First-principles data

Q: What does r²SCAN0 give for cubic silica (SiO2) (space group Ia-3)?
A: The cell volume V is 599.0 Å³ and the number of formula units Z is 16.

Q: What does r²SCAN+rVV10 give for K4HI2Cl (space group P2/m)?
A: The cell volume (8 atoms) is 278.6 Å³.

Q: What does r2SCAN give for orthorhombic MgFeC4N4 (space group Cmmm)?
A: The conventional cell volume (20 atoms) is 270.4 Å³.

Task: estimate the PBEsol result for triclinic OsFeMn10 (space group P1).
Answer: volume of the unit cell (12 atoms) 127.4 Å³

Task: estimate the r2SCAN result for orthorhombic Ag2GeTe3 (space group Cmc2_1).
Answer: unit cell volume 753.6 Å³ and number of atoms in the cell 24

Q: What does r2SCAN give for SrLa3Mg4 (space group P4/mmm)?
A: The unit cell volume (8 atoms) is 261.3 Å³.

Q: What does PBE give for FeNiO3 (space group R-3)?
A: The unit cell volume (hexagonal axes, Z = 6) is 276.0 Å³ and the volume per atom is 9.200 Å³.

Task: estimate the PBE result for tetragonal CrBaS2 (space group P4/nmm).
Answer: cell volume V 192.3 Å³ and number of formula units Z 2

Q: What does r²SCAN+rVV10 give for orthorhombic AgSbTe (space group Pnma)?
A: The unit cell volume (Z = 4) is 391.2 Å³.

Q: What does r2SCAN give for La13Rh4Sb9Te4 (space group R3)?
A: The conventional cell volume (hexagonal axes, 90 atoms) is 2873 Å³ and the volume per atom is 31.92 Å³.

Task: estimate the r2SCAN result for tetragonal TaSiP (space group P4/nmm).
Answer: volume of the conventional unit cell (Z = 2) 90.48 Å³

Q: What does PBEsol give for rhombohedral ZnPbSeTe (space group R3m)?
A: The volume of the unit cell (hexagonal axes) is 303.9 Å³ and the number of atoms in the cell is 12.